Calculated properties

Crystal, Symmetry, Theory, Remark, Formation energy from the elements [eV/atom]
RbPN2, Fd-3m, BLYP, doubtful: it includes the strain energy of another functional's geometry, -0.36